Task: estimate the vdW-DF2 result for TiTaC2 (space group R-3m).
Answer: cell volume V (hexagonal axes) 272.5 Å³ and number of formula units Z 6

Q: What does PET-MAD-S 1.6 (machine-learned potential) give for F4LiP (space group P-43m)?
A: The conventional cell volume (6 atoms) is 79.49 Å³.

Q: What does r2SCAN give for CuZn2GaS4 (space group I-4)?
A: The cell volume V (16 atoms) is 305.0 Å³ and the volume per atom is 19.06 Å³.

Task: estimate the PET-OMat-S (machine-learned potential) result for TiRuV2N4 (titanium ruthenium vanadium nitride) (space group P3m1).
Answer: unit cell volume 85.98 Å³ and number of formula units Z 1

Task: estimate the r2SCAN result for CsTlO2 (cesium thallium oxide) (space group Fdd2).
Answer: volume of the conventional unit cell 690.2 Å³ and number of formula units Z 8

Q: What does PBEsol give for the Ta-W compound Ta5W (space group Cmmm)?
A: The unit cell volume (12 atoms) is 207.3 Å³ and the volume per atom is 17.28 Å³.

Task: estimate the r²SCAN+rVV10 result for NaYHgS3 (sodium yttrium mercury sulfide) (space group P21/m).
Answer: volume of the conventional unit cell 276.8 Å³ and number of atoms in the cell 12

Q: What does rigid-ion Morse (force field) give for Zr3TiO8 (zirconium titanium oxide) (space group I-42m)?
A: The volume of the conventional unit cell is 268.8 Å³, the number of formula units Z is 2 and the volume per atom is 11.20 Å³.

Q: What does PBEsol give for Al7P4SbAs2 (space group P1)?
A: The unit cell volume (Z = 1) is 310.5 Å³.

Task: estimate the rVV10 result for HfSe2Te2V (space group Cm).
Answer: cell volume (Z = 2) 316.5 Å³ and volume per atom 26.37 Å³

Task: estimate the r²SCAN+rVV10 result for Na2HfSe3 (space group C2/m).
Answer: cell volume V 558.2 Å³ and number of atoms in the cell 24

Task: estimate the r2SCAN result for BaAg2ZnIn (space group Imm2).
Answer: unit cell volume 249.3 Å³ and number of atoms in the cell 10